We ran AFQMC on cohesion (with the RPA's size correction) on KNa2Sb in Fm-3m and found that its AFQMC cohesive energy is 2.03 eV/atom and its proportion of the cohesion energy arising from correlation effects is 50 %.
When TlAgSe in P4/nmm is calculated with AFQMC on cohesion (with the RPA's size correction), the AFQMC cohesive energy is 2.89 eV/atom and the proportion of the cohesion energy arising from correlation effects is 57 %.
When delafossite CuAlO2 in R-3m is calculated with AFQMC on cohesion (with the RPA's size correction), the AFQMC cohesive energy is 5.53 eV/atom and the proportion of the cohesion energy arising from correlation effects is 37 %.
When BaAg2S2 in P-3m1 is calculated with AFQMC on cohesion (with the RPA's size correction), the AFQMC cohesive energy is 3.73 eV/atom and the proportion of the cohesion energy arising from correlation effects is 41 %.
When SrCa2N2 in P-3m1 is calculated with AFQMC on cohesion (with the RPA's size correction), the AFQMC cohesive energy is 3.70 eV/atom and the proportion of the cohesion energy arising from correlation effects is 53 %.
When NaAgF4 in C2/m is calculated with AFQMC on cohesion (with the RPA's size correction), the AFQMC cohesive energy is 2.93 eV/atom and the proportion of the cohesion energy arising from correlation effects is 48 %.